First-principles data

crystal & symmetry & system & method & remark & result \\
\hline
Bi$_6$O$_{12}$Se & R$\bar{3}$ & Bi$_\text{i}$ & r²SCAN with HSE06 band edges & further charges may be stable & N$_{unpaired}$ (q = +5) 0.00; N$_{unpaired}$ (q = +3) 0.00; N$_{unpaired}$ (q = +2) 1; N$_{unpaired}$ (q = +1) 0.00 \\
FHfKS$_2$ & P2$_1$/m & Al$_\text{Hf}$ & r²SCAN with HSE06 band edges & further charges may be stable & N$_{unpaired}$ (q = +3) 0.00; N$_{unpaired}$ (q = 0) 1; N$_{unpaired}$ (q = -1) 0.00 \\
Bi$_2$SSe$_2$ & R3m & S$_\text{i}$ & r²SCAN+rVV10 with HSE06 band edges & - & N$_{unpaired}$ (q = +4) 0.00; N$_{unpaired}$ (q = +3) 1; N$_{unpaired}$ (q = +2) 0.00; N$_{unpaired}$ (q = 0) 0.00 \\
monoclinic Ga$_2$O$_3$ & - & Au$_\text{Ga}$, 4i position, fractional coordinates 0.34, 0, 0.19 & r²SCAN with HSE06 band edges & - & N$_{unpaired}$ (q = +2) 0.00; N$_{unpaired}$ (q = +1) 1; N$_{unpaired}$ (q = -1) 1; N$_{unpaired}$ (q = -2) 0.00 \\